DFT results

Al₃Au₇ in P6₃mc, Hg on the Al site (Hg_{Al}), 1 out of 12 | LDA (remark: doubtful: it includes the strain energy of another functional's geometry) | substitution energy: 0.90 eV
rock-salt MgSe in Fm3̄m, C on the Se site (C_{Se}), 1 out of 27 | HSE06 (remark: doubtful: it includes the strain energy of another functional's geometry) | substitution energy: 6.72 eV
Sn₂Ni₉Sb in P4/mmm, Pt on the Ni site (Pt_{Ni}) (site 4 of 4), 1 out of 36 | MACE-MPA-0 (machine-learned potential) | substitution energy: -0.14 eV
zeta′-SnAu₅, Cu on the Au site (Cu_{Au}) (next to 10 Au and 2 Sn), 1 out of 20 | PBEsol | substitution energy: 0.09 eV